Simulation summary

InAl2GaP3Sb [Imm2] by r²SCAN → conventional cell volume 759.7 Å³, number of formula units Z 4